crystal & symmetry & method & remark & calculated electron–hole binding energy counted in the optical gap E$_{opt}$ [eV] \\
\hline
PbSn3O8 & Cmmm & the Wannier-Mott model (on r2SCAN's masses and permittivity) & by the Wannier-Mott model & 0.09 \\